Formula	Functional	Remark	Formation energy [eV/atom]	lab value
monoclinic chromic chloride	PBE+D3	D3 may have made this false	-1.3	formation enthalpy -560 kJ/mol (monoclinic)